First-principles data

PBEsol gives YNbO4 (yttrium orthoniobate) (I-4m2) a cell volume V of 174.3 Å³, a number of atoms in the cell of 12 and a volume per atom of 14.53 Å³. optB86b-vdW predicts that KLuW2O8 (C2/c) has a cell volume V of 619.2 Å³, a number of atoms in the cell of 48 and a volume per atom of 12.90 Å³. r²SCAN predicts that Rb2Pd3S4 (Fddd) has a cell volume V (Z = 8) of 1799 Å³. r2SCAN+rVV10 predicts that CuMn2InTe4 (I-42m) has a cell volume V (Z = 2) of 483.7 Å³. r²SCAN predicts that the rubidium sodium sulfide RbNaS (P4/nmm) has a cell volume V (Z = 2) of 166.5 Å³. LDA gives BeZnSe2 (P-4m2) a cell volume V (Z = 1) of 76.08 Å³ and a volume per atom of 19.02 Å³. r²SCAN predicts that intermetallic BaAu2Al (Pnma) has a cell volume V of 399.4 Å³ and a number of atoms in the cell of 16. r2SCAN+U+rVV10 predicts that the lead manganese iodide PbMnI4 (C2/m) has a cell volume V of 461.8 Å³ and a number of atoms in the cell of 12. r²SCAN predicts that the strontium protactinium oxide SrPa2O6 (P-3m1) has a cell volume V (Z = 1) of 126.1 Å³ and a volume per atom of 14.01 Å³. r2SCAN+SOC predicts that intermetallic SnAgIn (P4/nmm) has a cell volume V (Z = 2) of 138.4 Å³. HSE03 predicts that Ba3 Ge1 O9 Sn2 (P-3m1) has a cell volume V (Z = 1) of 198.8 Å³. PBE predicts that the lanthanum iron silicide LaFeSi (P4/nmm) has a cell volume V (Z = 2) of 122.2 Å³. r2SCAN+U+rVV10 gives the rubidium barium manganese chloride RbBa2MnCl8 (P-1) a cell volume V (12 atoms) of 352.1 Å³. PBE+D3(BJ) predicts that WSTe (R3m) has a cell volume V (hexagonal axes, Z = 3) of 179.1 Å³. r2SCAN+rVV10 predicts that the thorium osmium iodide ThOsI (P4/nmm) has a cell volume V (6 atoms) of 175.0 Å³. HSE06 predicts that Be7 Hg1 S5 Se3 (P3m1) has a cell volume V (16 atoms) of 264.6 Å³. PBEsol gives As1 Bi1 La2 (Fd-3m) a cell volume V (64 atoms) of 2027 Å³. PBEsol predicts that Ba1 Bi1 Br1 O2 (I4mm) has a cell volume V (Z = 2) of 222.5 Å³. r²SCAN gives the sodium gold oxide Na3AuO (Pm-3m) a cell volume V of 93.22 Å³ and a number of atoms in the cell of 5. HSE06 predicts that Ge7 Si3 (R3m) has a cell volume V (hexagonal axes, 30 atoms) of 660.3 Å³ and a volume per atom of 22.01 Å³. TM gives the zirconium copper silicide ZrCu2Si2 (Fmmm) a cell volume V of 280.4 Å³, a number of formula units Z of 4 and a volume per atom of 14.02 Å³. r²SCAN predicts that the palladium iridium silicide PdIrSi2 (P4mm) has a cell volume V (4 atoms) of 55.88 Å³. r²SCAN gives AcRhC2 (P41) a cell volume V (16 atoms) of 258.7 Å³. PBEsol gives Be1 Bi1 Ca2 Sb1 (Cmc21) a cell volume V of 526.4 Å³ and a number of atoms in the cell of 20.